Computed values

| Compound | Space group | Functional | Energy above hull [meV/atom] | Cohesive energy [eV/atom] | States at Fermi level [per eV per atom] | Unenhanced Sommerfeld coefficient [mJ/(mol K²)] | Density [g/cm³] | Formation energy with spin-orbit coupling [eV/atom] |
|---|---|---|---|---|---|---|---|---|
| IrO6Sr2Zr | Fm-3m | r²SCAN | 10 | 6.06 | 0.30 | 7.1 | 7.00 | -2.731 |